| Crystal | Symmetry | Theory | Remark | Energy relative to the Cmme structure [meV/atom] |
|---|---|---|---|---|
| WNb | Cmmm | AM05 | doubtful: it includes the strain energy of another functional's geometry | -12.97 |